Simulation summary

Compound, Method, Remark, Result
orthorhombic ScAlO3(100)/cubic CdS(110), r²SCAN+rVV10, -, work of separation (WoS) 0.66 J/m2; minimum distance across the interface d_min 2.18 Å; interface dipole -0.62 eV
hexagonal Zr(0001)/cubic Pd3Sn(111), r²SCAN+rVV10, -, work of separation (WoS) 3.80 J/m2; minimum distance across the interface d_min 2.61 Å; contact potential difference V_CPD -0.35 eV
P63/mcm Zr5Al3C(10-10) on Fm-3m Cu(100), r²SCAN+rVV10, -, work of separation (WoS) 3.32 J/m2; minimum distance across the interface d_min 2.31 Å; contact potential difference V_CPD 0.0417 eV
rhombohedral BaTiO3(11-20)/cubic SrTiO3(110), r²SCAN+rVV10, -, work of separation (WoS) 2.99 J/m2; minimum distance across the interface d_min 2.00 Å; interface dipole -0.139 eV
hcp Er(0001)/trigonal Ta2C(0001), r²SCAN+rVV10, -, work of separation (WoS) 3.56 J/m2; minimum distance across the interface d_min 2.97 Å; contact potential difference V_CPD -1.68 eV
cubic TiC(100)/tetragonal TiGa3(001), r²SCAN+rVV10, -, work of separation (WoS) 2.37 J/m2; minimum distance across the interface d_min 2.06 Å; contact potential difference V_CPD 0.250 eV
α-Pt2Si(112)/rhombohedral KNdS2(10-14), r²SCAN+rVV10, this method failed a lab check: work of separation, work of separation (WoS) 0.953 J/m2
"Fm-3m Cu(100) on Fm-3m Ni(100), fit 2", r²SCAN+rVV10, -, work of separation (WoS) 4.85 J/m2; minimum distance across the interface d_min 2.49 Å; contact potential difference V_CPD -0.407 eV
hexagonal Nb3S4(10-10)/cubic LaH2(111), r²SCAN+rVV10, -, work of separation (WoS) 1.89 J/m2; minimum distance across the interface d_min 2.03 Å; contact potential difference V_CPD 2.42 eV
"trigonal GaPO4(0001)/trigonal CaMg2Bi2(10-11), fit 2", r²SCAN+rVV10, -, work of separation (WoS) 2.11 J/m2; minimum distance across the interface d_min 1.92 Å; interface dipole 2.12 eV
"chalcopyrite AgAlTe2(110)/tetragonal InGaSb2(112) [zincblende (110)], fit 2", r²SCAN+rVV10, -, interfacial separation energy per unit area 0.95 J/m2; closest atomic contact across the interface 2.67 Å; interface dipole 0.17 eV
cubic GaP(100)/tetragonal HfO2(001), r²SCAN+rVV10, -, work of separation (WoS) 0.545 J/m2; minimum distance across the interface d_min 1.95 Å; interface dipole 0.483 eV
tetragonal CuAlS2(103)/tetragonal K2PdCl4(001), r²SCAN+rVV10, -, work of separation (WoS) 0.25 J/m2; minimum distance across the interface d_min 2.21 Å; interface dipole 1.49 eV
AgMg(110) deposited on NbN(001), r²SCAN+rVV10, -, "interfacial cleavage energy 1.39 J/m2; effective work of adhesion min(W_sep, 2γ_metal) 1.39 J/m2; Young's contact angle 74.3 deg; vertical distance across the interface 2.58 Å"
orthorhombic AlInN2(010) [wurtzite (10-10)]/monoclinic V2O5(001), r²SCAN+rVV10, -, work of separation (WoS) 0.65 J/m2; minimum distance across the interface d_min 2.27 Å; interface dipole -2.07 eV
tetragonal ZrS(001)/cubic TaN(100), r²SCAN+rVV10, -, work of separation (WoS) 0.911 J/m2; minimum distance across the interface d_min 2.62 Å; contact potential difference V_CPD 0.439 eV
cubic MgSe(100)/monoclinic TaON(111), r²SCAN+rVV10, -, work of separation (WoS) 0.825 J/m2; minimum distance across the interface d_min 2.00 Å; interface dipole -0.405 eV
orthorhombic BaPd(010)/hexagonal CrSb(10-11), r²SCAN+rVV10, -, work of separation (WoS) 1.32 J/m2; minimum distance across the interface d_min 2.63 Å; contact potential difference V_CPD -1.44 eV
I41/a HfGeO4(112) on P-3m1 Hf2N2S(0001), r²SCAN+rVV10, -, work of separation (WoS) 2.82 J/m2; minimum distance across the interface d_min 1.91 Å; interface dipole 0.97 eV
Pm-3m YbIn(100) on P4/nmm SmSF(001), r²SCAN+rVV10, this method failed a lab check: work of separation, work of separation (WoS) 1.32 J/m2
"tetragonal CuAlSe2(110)/tetragonal Ga2AsP(112) [zincblende (110)], fit 2", r²SCAN+rVV10, -, interfacial separation energy per unit area 1.45 J/m2; closest atomic contact across the interface 2.21 Å; interface dipole 0.10 eV
δ-Ni2Si(101)/rhombohedral Bi2GeTe4(0001), r²SCAN+rVV10, this method failed a lab check: work of separation, work of separation (WoS) 1.16 J/m2
rock-salt MgO(100)/orthorhombic Ca2Ge(100), r²SCAN+rVV10, -, work of separation (WoS) 0.51 J/m2; minimum distance across the interface d_min 2.37 Å; interface dipole -0.55 eV
orthorhombic W2C(111)/fcc Cu(100), r²SCAN+rVV10, -, work of separation (WoS) 3.83 J/m2; minimum distance across the interface d_min 2.07 Å; contact potential difference V_CPD -0.249 eV
cubic BaF2(110)/rock-salt NiO(100), r²SCAN+rVV10, -, work of separation (WoS) 0.71 J/m2; minimum distance across the interface d_min 2.31 Å; interface dipole -1.84 eV
P63/mmc Ti2AlN(0001) on C2/c Pd5B2(201), r²SCAN+rVV10, -, work of separation (WoS) 4.92 J/m2; minimum distance across the interface d_min 2.30 Å; contact potential difference V_CPD 0.00560 eV
"tetragonal PdHg(101)/fcc Cu(111), fit 3", r²SCAN+rVV10, -, work of separation (WoS) 2.60 J/m2; minimum distance across the interface d_min 2.47 Å; contact potential difference V_CPD -0.327 eV
hexagonal Pt2B(10-10)/hexagonal Mg(0001), r²SCAN+rVV10, -, work of separation (WoS) 2.98 J/m2; minimum distance across the interface d_min 2.53 Å; contact potential difference V_CPD 1.45 eV
orthorhombic SiSe2(100)/TiO2(100) [P4_2/mnm], r²SCAN+rVV10, -, work of separation (WoS) 0.160 J/m2; minimum distance across the interface d_min 3.08 Å; interface dipole -0.231 eV
Pnma SrSnO3(010) on P-3m1 BaMg2Bi2(0001), r²SCAN+rVV10, -, work of separation (WoS) 2.16 J/m2; minimum distance across the interface d_min 1.98 Å
rhombohedral Y2C(0001)/fcc Co(111), r²SCAN+rVV10, -, work of separation (WoS) 3.49 J/m2; minimum distance across the interface d_min 2.68 Å; contact potential difference V_CPD -1.32 eV
fcc Pd(111)/orthorhombic GeS(100), r²SCAN+rVV10, this method failed a lab check: work of separation, work of separation (WoS) 1.78 J/m2